DFT results

Crystal	Space group	Functional	Specific surface energy [J m⁻²]
Ti(CO₃)₂(110)	Pa3̄	DFT-r2SCAN	0.77